First-principles data

B2 ruthenium monosilicide | r²SCAN | states at the Fermi level: 0.12 per eV per atom
BaHfN2(001) deposited on MoSe2(0001) | r2SCAN+rVV10 with HSE06 band edges | valence offset (film less substrate): 0.770 eV | conduction offset (film less substrate): 1.51 eV
YLiS2 [R-3m] | HSE06 | calculated least direct gap: 4.01 eV | calculated band gap with spin-orbit coupling: 2.89 eV
Ga4MgBa [P6/mmm] | r²SCAN | unscreened plasma energy of free electrons: 6.02 eV | least unscreened plasma energy over polarisations: 3.57 eV | lowest plasmon: 11.74 eV | plasmonic quality −ε1/ε2 at 633 nm: 0.45 | sunlight absorbed by an opaque piece: 35 % | daylight through a 10 nm film: 21 %
AgYSe2 [P-421m] | r²SCAN | mean phonon frequency (Ag): 72 cm-1 | mean phonon frequency (Y): 131 cm-1 | mean phonon frequency (Se): 137 cm-1
U3YK4S8 [R-3m] | r2SCAN+rVV10 | field gradient Vzz (Y): 1.59 ×10²¹ V/m² | field gradient's asymmetry (Y): 0.00
LaYO3 (lanthanum yttrium oxide) [C2] | r2SCAN + spin-orbit coupling | valence spin splitting: 0.00 meV | valence spin splitting coefficient α: 0.09 eV Å | conduction spin splitting: 0.00 meV
Cr4NiCuSe8 (110) [F-43m], terminated by a half-occupied layer of Cr2Se4 over CuNiCr2Se4 | r²SCAN | outer atoms move out from slab middle (Cr): -0.26 Å
ZnHg5SeTe5 [P1], bismuth at the tellurium position (site 4 of 5), 1 of 15 replaced | LDA | calculated gap between filled and empty levels: 0.000 eV
La2Sr3O6 [I4/mmm] | r²SCAN | lowest optical phonon at the zone centre (negative if imaginary): -141.7 cm⁻¹ | mean electronic relative permittivity: 3.771 | long-wavelength refractive index (mean over directions): 1.942 | birefringence (extraordinary less ordinary index): 0.010
Ca6CSb2O [Fm-3m] | r²SCAN | formation energy: -1.31 eV per atom
IrZn2 [P4/mmm] | r²SCAN | absorption of a small sphere in water (400 to 700 nm): 39 μm²/μm³ | absorption of a small sphere in water (700 to 1350 nm): 5.2 μm²/μm³